First-principles data

[r²SCAN] SrNi2Si2N in I4/mmm: magnitude of e²qQ/h at the N site = 0.441 MHz, highest-frequency N NQR line = 0.331 MHz